Formula	Space group	Method	Remark	Result
rhombohedral MoTa4In4Se10	R3m	rev-vdW-DF2	-	net moment per formula unit 0.00 μB
orthorhombic CrSI	Pmmn	HSE12	-	magnetic moment 3.0 μB/formula unit
orthorhombic Mn7SiO16	Immm	r2SCAN+U	the magnetic order is undecided	total magnetic moment per formula unit 3.00 μB
hexagonal ZnLiGe	P-6m2	DFT (r2SCAN)	-	magnetic moment per formula unit 0.00 μB
monoclinic Nb16SnCa7O32	Cm	r2SCANh	-	magnetic moment per formula unit 0.00 μB
rhombohedral Ag3SbSe3	R3c	r2SCAN+rVV10	-	net moment 0.00 μB/formula unit
monoclinic Au4Cu2La	C2/c	DFT (r2SCAN)	-	magnetic moment 0.00 μB/formula unit
V3CoNi2	P4/mmm	DFT (r2SCAN)	-	total magnetic moment 0.00 μB/formula unit